Task: estimate the PBE result for Ni9Pt2Co (space group P4/mmm).
Answer: total spin moment per formula unit 8.23 μB

Task: estimate the PBE result for trigonal Pd$_{6}$Rh$_{3}$Ru (space group P3m1, #156).
Answer: total moment μ$_{tot}$ 0.00 μB per formula unit

Task: estimate the r2SCAN result for rhombohedral Ca$_{2}$Sr$_{2}$BaF$_{10}$ (space group R-3m, #166).
Answer: net magnetic moment 0.00 μB/formula unit

Task: estimate the HISS result for tetragonal Pd$_{4}$MnSc$_{5}$ (space group P4/mmm, #123) (remark: another spin order may be lower).
Answer: total magnetization per formula unit 3.86 μ_B